First-principles data

compound, symmetry, theory, total spin moment [μB/formula unit]
ZrRuO4, I41md, r2SCANh, 0.00